Computed values

Formula & Space group & Functional & Result \\
\hline
bismuth copper chromium oxide BiCuCr2O8 & I-4m2 & r2SCAN+U & unit cell volume (Z = 2) 315.6 Å³ \\
Ta & Fm-3m & LDA & volume of the unit cell (4 atoms) 70.96 Å³ \\
intermetallic Mg2CoZn2Cd & C2/m & r2SCAN+rVV10 & unit cell volume (Z = 2) 197.7 Å³ \\
lead cadmium hydride Pb2CdH6 & I4/mmm & r²SCAN & unit-cell volume 229.2 Å³; number of formula units Z 2; volume per atom 12.73 Å³ \\
MnSb (manganese monoantimonide) & P6_3/mmc & PET-OMat-S (machine-learned potential) & volume of the unit cell (Z = 2) 80.55 Å³ \\
cobalt aluminum germanide Co2AlGe2 & P-3m1 & vdW-DF2 & volume of the unit cell 74.70 Å³; number of formula units Z 1 \\
spinel MgGa2O4 & Fd-3m & HSE06 & unit cell volume (56 atoms) 579.6 Å³ \\
palladium tantalum sulfide Pd3Ta2S8 & P-3m1 & HSE06+D3(BJ) & unit cell volume 296.7 Å³; number of atoms in the cell 13 \\